First-principles data

r²SCAN+rVV10 run on LaAgOTe (P4/nmm) finished: net magnetic moment = 0.0 μB per atom
r²SCAN+U+rVV10 run on Na2TlVCl6 (P1) finished: net magnetic moment = 0.2 μB per atom
r²SCAN+U run on CoPtO4 (P21/c) finished: net magnetic moment = 0.2 μB per atom
r²SCAN+U run on BaPuCl4 (C2/c) finished: net magnetic moment = 1.0 μB per atom
vdW-DF run on K2MnI5 (I4mm), (100)-oriented surface, thickness t = 4.2 Å finished: net magnetic moment = 0.5 μB per atom
r²SCAN+rVV10 run on V3Ti2Se7Te3 (P3m1), same cell size and shape as Hf3Ti2Se7Te3 finished: net magnetic moment = 0.2 μB per atom
r²SCAN+rVV10 run on aluminum telluride (P3m1) finished: net magnetic moment = 0.0 μB per atom
r²SCAN+U run on HfTi3O5 (Cc) finished: net magnetic moment = 0.0 μB per atom
r²SCAN+rVV10 run on NaAg2Np3S8 (R3m) finished: net magnetic moment = 0.0 μB per atom
r²SCAN run on SrEuH2Br2 (P4mm) finished: net magnetic moment = 1.2 μB per atom
HSE run on AgInSeS (I212121) finished: net magnetic moment = 0.0 μB per atom
r²SCAN run on Y2CoRhB2N2 (P-4m2) finished: net magnetic moment = 0.0 μB per atom